Simulation summary

r²SCAN, from the optical spectrum run on KW3S3 (space group P63/m) finished: Drude plasma frequency = 1.94 eV
r²SCAN+U run on La2NiAlO6 (space group C2/m) finished: net magnetic moment μ = 0.10 μB/atom
DFT (r2SCAN) run on Zr6FeGa2 (space group P-62m) finished: electric field gradient V_zz at Fe = 7.46 ×10²¹ V/m², η_Q(Fe) = 0.04, electric field gradient V_zz at Ga = 9.44 ×10²¹ V/m², η_Q(Ga) = 0.01, abs(C_Q) for Ga = 39.0 MHz, highest Ga NQR frequency = 19.5 MHz
r²SCAN+U run on K2BaMnV2O8 (space group P-3m1) (remark: has imaginary modes; without LO-TO splitting) finished: highest Γ-point phonon frequency = 913 1/cm
PBEsol+D3(BJ) run on NaZnSeH (space group R-3m) finished: ΔH_f = -0.56 eV/atom
hybrid DFT (HSE06) run on NiSiP2 (space group P3m1) finished: calculated band gap = 0.00 eV
DFT (r2SCAN) run on Nb2GaC (space group R3m) finished: EPC constant λ = 0.42, share of the total EPC constant due to the three lowest-frequency phonon branches = 32 %, superconducting transition temperature = 0.56 K, superconducting critical temperature T_c (anisotropic calculation) = 0.65 K, critical temperature T_c estimated with McMillan's equation = 0.66 K, superconducting transition temperature from the Allen–Dynes formula = 0.67 K
r²SCAN+rVV10 run on R-3m Sb(0001) on I4/mcm TlInSe2(110) finished: minimum atom–atom distance between film and substrate = 3.41 Å, interfacial dipole = 0.36 eV
r²SCAN+rVV10 run on MgScSbO5 (space group P21/c) finished: V/N = 11.6 Å3/atom
HSE06 + spin-orbit coupling run on LaF3 (space group P63cm), positive charge carriers (holes) finished: peak thermoelectric power factor per relaxation time at 300 K = 7.8 ×10¹⁰ W/(m K² s), peak thermoelectric power factor per relaxation time at 600 K = 17 ×10¹⁰ W/(m K² s), peak thermoelectric power factor per relaxation time at 900 K = 20 ×10¹⁰ W/(m K² s)
DFT (r2SCAN) run on MnCo (space group Pm-3m) finished: V/N = 11.5 Å3/atom
r²SCAN+U and HSE06 run on Bi2FeCrO6 (space group R3) finished: elastic stiffness C11 = 248 GPa, elastic stiffness C12 = 130 GPa, elastic stiffness C13 = 63.2 GPa, elastic stiffness C33 = 167 GPa, elastic stiffness C44 = 55.5 GPa, elastic stiffness C14 = 16.2 GPa
r²SCAN+rVV10 run on Ag2CuPO4 (space group P21/c) finished: ρ = 6.28 g/cm³, decomposition energy (negative if stable) = 31 meV per atom, cohesive energy (E_coh) = 4.49 eV/atom, density of states at the Fermi energy = 0.22 per eV per atom
DFT (r2SCAN) run on LaYRhPd (space group Amm2) finished: reflectance (λ = 450 nm) = 49 %, reflectance (λ = 550 nm) = 53 %, reflectance (λ = 633 nm) = 54 %, reflectance (λ = 650 nm) = 54 %
r²SCAN+rVV10 run on Rb2ZnTiS4 (space group Fddd) finished: distance to the convex hull = 9 meV per atom, cohesive energy (E_coh) = 4.02 eV/atom, ρ = 3.09 g/cm³
r²SCAN+rVV10 shifted to the HSE06 gap run on RaRe2O8 (space group P-3m1) finished: direct absorption onset at α = 1 μm⁻¹ = 5.54 eV, calculated onset–gap separation (E_onset − E_gap) = 0.03 eV, direct absorption onset at α = 10 μm⁻¹ = 5.67 eV, direct contribution to the absorption coefficient at 589 nm = 0.00 per μm, maximum theoretical PV efficiency for a 0.5-micrometer-thick absorber (direct absorption only) = 0.0 %